First-principles data

monoclinic SnMoF6 (C2/m) by r²SCAN+U → band gap pressure coefficient -284 meV/GPa, calculated ∂Eg/∂(ln V) 2.88 eV, calculated direct band gap deformation potential ∂Eg,dir/∂ln V 2.31 eV, relative change in magnetic moment per unit volumetric strain, (dM/M)/(dV/V) 0.01, bulk modulus under hydrostatic loading 10.1 GPa